r2SCAN meta-GGA gives Mg$_3$Ir (P6$_3$/mmc) (remark: has imaginary modes) a largest imaginary phonon frequency of -61 cm-1 and a high-frequency edge of the phonon DOS of 357 cm-1.